First-principles data

## 1L-MoxW1−xTe2 (x = 0.5)/1L-WSTe
HSE06 with r2SCAN's spin-orbit shift results
calculated lower sheet's gap: 1.649 eV
calculated upper sheet's gap: 1.286 eV